With RPBE, we obtain for the rhombohedral Mn3Co3Ga2(11-20) surface (space group R3m, No. 160) a ΔE_N (RPBE) of -1.06 eV.
Calculations on the β1-NiZn(101) surface (space group P4/mmm, No. 123) with RPBE yield a ΔE_N (RPBE) of 0.92 eV.
Calculations on NbAl12 (space group Im-3) with RPBE (remark: −1.22 eV and −0.68 eV on other faces) yield a ΔE_N (RPBE) of -1.16 eV.
Calculations on the hexagonal WRu3(0001) surface (space group P6_3/mmc, No. 194) (slab: large) with RPBE yield a ΔE_N (RPBE) of -1.12 eV, a ΔE_O (RPBE) of -0.79 eV and a ΔE_N* − ΔE_O* (RPBE) of -0.33 eV.